Computed values

DFT (LDA) gives cubic Al₃Zr (at p = 6 GPa) a frequency of the lowest Γ-point optical mode (negative values denote imaginary frequencies) of 233.7 cm^-1.
r2SCAN+rVV10 gives orthorhombic europium lutetium copper telluride EuLuCuTe₃ (Cmcm, no. 63) a Eu local moment of 6.92 Bohr magnetons.
DFT-r2SCAN predicts that the interface between Nb₃Sn and O-terminated diamond(111) has an areal energy density of the interface of -3.72 J/m2.
DFT-r2SCAN predicts that neutral v(V) in hexagonal vanadium gallium carbide V₂GaC (P6₃/mmc, no. 194) (μ_V at the V-rich limit) has a formation energy before relaxation of 3.64 eV and a change in total magnetization of 0.0 Bohr magnetons.
DFT-r2SCAN predicts that cubic strontium lead oxide Sr₆PbO₈ (Fm3̄m, no. 225) has an E_above_hull of 18 meV atom⁻¹, a cohesive energy E_c of 5.05 eV atom⁻¹, a ρ_calc of 5.38 g/cm³ and a formation energy per atom including spin-orbit coupling of -2.613 eV atom⁻¹.
DFT (LDA) gives tetragonal Ti-Co-Al compound TiCo₂Al₂ (I4/mmm, no. 139) a V/N of 13 A^3/atom.
DFT-r2SCAN predicts that monoclinic magnesium aluminum zirconium nitride MgAl₂Zr₇N₁₁ (Cm, no. 8) has a V/N of 12 A^3/atom.
DFT-r2SCAN predicts that neutral V(Ba) in tetragonal barium palladium silver antimonide Ba₂PdAg₃Sb₄ (P4̄m2, no. 115) (calculated in a cell of 30 atoms) has an electronic DOS in a window of about ±0.4 eV centered on the Fermi energy of 0.442 states/eV per atom.
DFT-r2SCAN predicts that the 99Ru Mössbauer spectrum of BaLa3Ru (Pmmm) has a δ_IS (Ru, rel. to Ru metal) of 0.43 mm/s, a Ru quadrupole interaction eQV_zz of 0.23 mm/s, an electric field gradient V_zz at Ru of 2.95 ×10²¹ V/m² and a ruthenium electric field gradient (EFG) asymmetry parameter of 0.64.
HISS predicts that Se(Mg) in MgSiO₃ post-perovskite (Cmcm, no. 63) (x_Se = 16.7%) has a calculated largest gap near E_F of 4.511 eV and a calculated energy of the lowest unoccupied state relative to the highest occupied state of 4.511 eV. Experiment gives undoped MgSiO3 (enstatite, Pbca) a band gap of 8.8 eV (300 K, normal-incidence specular reflectance).
DFT-r2SCAN predicts that triclinic vanadium sulfide V₂S₃ (P1̄, no. 2) has a magnetic moment per atom of 0.0 μB/atom.
r2SCAN with HSE06 band edges predicts that Siᵢ in moissanite-6H (SiC) (remark: further charges may be stable) has a FWHM at 300 K of the luminescence from hole capture by a centre of charge +3 of 0.31 eV.
r2SCAN+D3(BJ) gives trigonal Li₃PO₄ (P3̄m1, no. 164) a frequency of the lowest Γ-point optical mode (negative values denote imaginary frequencies) of 133.7 cm^-1.
r2SCAN+U predicts that a random solid solution of Y₀.₂₅Ca₀.₇₅TiO₃ (Pnma, no. 62) has a formation energy per atom of -3.5 eV atom⁻¹.
DFT-r2SCAN gives Mn2FePt (I-4m2) a CIE 1976 lightness of 79, a CIELAB a* of -2, a CIE 1976 b* coordinate of -2 and a CIELAB chroma of 3.
r2SCAN+rVV10 gives monoclinic rubidium scandium protactinium selenide Rb₂ScPaSe₄ (P2/m, no. 10) an average Bader volume per Rb atom of 27.5 Å³, an average Bader volume per Sc atom of 11.7 Å³, an average Bader volume per Pa atom of 22.2 Å³ and an average Bader volume per Se atom of 35.6 Å³.
r2SCAN+rVV10 predicts that the cubic Mg-Ru-Ni-Al compound MgRuNiAl(1 1 0) surface (F4̄3m, no. 216) (12.6 Å thick) has a calculated electronic band gap of 0.0 eV.
DFT-r2SCAN gives monoclinic barium gold tin antimonide Ba₂Au₆SnSb (C2/m, no. 12) a Ba 5p orbital occupancy per atom of 6.0, a DOS-weighted average of E − E_F over occupied Ba 5p states of -13.97 eV, an Au 5d orbital occupancy per atom of 9.8, a DOS-weighted average of E − E_F over occupied Au 5d states of -4.53 eV, a Sn 5s orbital occupancy per atom of 1.6 and a DOS-weighted average of E − E_F over occupied Sn 5s states of -7.65 eV.
r2SCAN+D3(BJ) gives trigonal Pt₂ZrS₂Se₄ (P3̄m1, no. 164) a formation energy per atom of -0.9 eV atom⁻¹.
DFT-r2SCAN gives orthorhombic potassium praseodymium fluoride KPrF₄ (Pnma, no. 62) (for T = 600 K) a median group velocity v_g of the heat carriers in the direction of maximum thermal conductivity of 2.0 km/s and a τ_median of heat carriers along the axis of largest κ of 1.5 ps.
SevenNet-0 (machine-learned potential) predicts that tetragonal Mo-Pt-Ni compound MoPtNi₂ (I4/mmm, no. 139) (remark: doubtful: it relaxed to a cell whose proportions differ from the given one's by over 8%) has a frequency of the lowest Γ-point optical mode (negative values denote imaginary frequencies) of 106.6 cm^-1.
r2SCAN+rVV10 gives In2SbP (Cm) a shear elastic modulus of 27.2 GPa, an elastic modulus of 70.3 GPa, a Poisson's ratio of 0.29, a ρ_calc of 5.34 g/cm³, an incompressibility K of 56.3 GPa and a universal anisotropy of 0.64.
r2SCAN+rVV10 gives orthorhombic rubidium lanthanum mercury sulfide RbLaHgS₃ (Cmcm, no. 63) an E_above_hull of 16 meV atom⁻¹, a cohesive energy E_c of 4.04 eV atom⁻¹, a ρ_calc of 5.05 g/cm³ and a formation energy per atom including spin-orbit coupling of -1.541 eV atom⁻¹.
DFT-r2SCAN gives monoclinic Ni-Cu-Zn compound Ni₆CuZn₂ (C2/m, no. 12) an absolute value of eQV_zz/h at the zinc nucleus of 2.30 MHz and a highest nuclear quadrupole resonance frequency of zinc of 0.689 MHz.